Simulation summary

## MgCaSrAsP (Cmc2$_{1}$, no. 36), mobile holes (h⁺)
r2SCAN+SOC results
maximum power factor per unit relaxation time (PF/τ) for Seebeck magnitudes ≥ 100 μV/K at 300 K: 4.8 ×10¹⁰ W/(m K² s)